According to DD-r2SCANH, NbFr2OF5 (I4mm) has a calculated smallest direct gap of 9.249 eV. According to HSE12s, Au2LiSbS4 (I-4) has a calculated smallest direct gap of 1.078 eV and a hole mass (harmonic mean over directions) of 0.547 m_e. Experimentally, Ga2.5As1.5Se1.5 (alloy, sphalerite, F-43m) has a band gap of 1.6 eV (conductivity and Hall vs temperature). At the HSE06 level, Ga5As3Se3 (Pmm2) shows a calculated smallest direct gap of 1.455 eV. At the TM level, Al3Ga2Sb3As2 (Imm2) shows a calculated smallest direct gap of 0.854 eV.